First-principles data

Compound	Symmetry	Theory	Result
LaAsTe	Pnma	r²SCAN+rVV10	volume of the unit cell 341.5 Å³; number of formula units Z 4
Y4AsN3	Pm-3m	DFT-PBEsol	volume of the unit cell (Z = 1) 135.1 Å³